{"formula": "AgPtO2", "sg": "P2/m", "case": "missing O atom (V_O), site 2m at 0.27 0 0.37", "xc": "r²SCAN with HSE06 band edges", "zero-phonon line energy E_ZPL for capture of a hole by the defect with charge -1 [eV]": 1.02, "lattice relaxation energy for hole capture by the -1 charge state [eV]": 0.25, "average phonon energy ⟨ħω⟩ for hole trapping at a defect of charge -1 [meV]": 34, "Huang–Rhys factor (lower bound) for hole capture in the -1 charge state": 7.3, "crossing-point barrier for nonradiative multiphonon hole capture by the center in charge state -1 [eV]": 0.60, "peak emission energy E_em for hole capture at charge -1 (if radiative) [eV]": 0.77}